Simulation summary

Ga2O3 (gallia) (space group Fddd) was studied in r2SCAN meta-GGA, where its magnetic moment equals 0.00 μB per formula unit. Within DFT (PBE), Cu2PrO4 (space group C2/c) (remark: 4f moments left out) is found to have a net magnetic moment of 0.00 μB/formula unit. VHfAg2O5 (space group R-3) was studied in r2SCAN+U, where its total magnetic moment per formula unit equals 0.00 μB. Within r2SCAN+U, Ni3MnFeGaO8 (space group R3m) is found to have a net magnetic moment of 4.00 μB/formula unit.